Simulation summary

* RbNa2PbF8 in P2/m: r2SCAN shifted to the HSE06 gap refractive index at long wavelengths 1.44, electronic permittivity 2.07, refractive index at 589 nm 1.45, birefringence at long wavelengths 0.112, birefringence at 589 nm 0.130, Abbe number 39
* BaTe5U2 in I4/mcm, tetragonal: r2SCAN+rVV10 shifted to the HSE06 gap refractive index at long wavelengths 3.74, electronic permittivity 14.0, refractive index at 589 nm 3.41, birefringence at long wavelengths 0.686, birefringence at 589 nm 0.418, onset of direct absorption at 1 per μm 0.85 eV